Bi12NbO20 [I23] / r2SCAN+rVV10 / flatness of the equilibrium crystal habit 1 / elongation ratio of the Wulff shape 1 / formation energy E_f of 5 nm NPs -1.407 eV per atom
Ag3SF [R3], electrons / r2SCAN + spin-orbit coupling (remark: The undoped crystal's own electrons and holes change the coefficient by 10 μV/K or more up to 10¹⁹ per cm³ at 900 K, and the second set's often at heavier doping and lower temperature too. Those values hang on the gap, and on giving electrons and holes the same relaxation time. r2SCAN usually makes a gap too narrow. HSE06 gives these bands a gap of 1.43 eV) / Seebeck coefficient (1e+18 cm⁻³ doping, 300 K) -342 uV/K / Seebeck coefficient (1e+19 cm⁻³ doping, 300 K) -159 uV/K / Seebeck coefficient (1e+20 cm⁻³ doping, 300 K) -47 uV/K